Hf₂EuSrO₆ (Cmmm, No. 65); r2SCAN+U, with Eu²⁺ and U = 5 eV; lowest empty 4f level in r2SCAN+U: 12.6 eV; highest filled 4f level in r2SCAN+U: 1.8 eV
Cd₄Mn₂Ba₃Sb₆ (P-3m1, No. 164); r2SCAN+rVV10; mean atomic volume: 31.4 Å^3/atom
U₂MnO₆ (P4₂/mnm, No. 136); GGA-PBEsol; magnetization M: 0.78 μ_B/atom
WPaRb₂O₆ (Fm-3m, No. 225); HSE; ΔHf: -2.57 eV atom⁻¹